DFT results

Within DFT (r2SCAN), intermetallic PtCu6Zn in P4/mmm, no. 123 is found to have an electronic density of states at the Fermi level N(E_F) of 0.28 per eV per atom.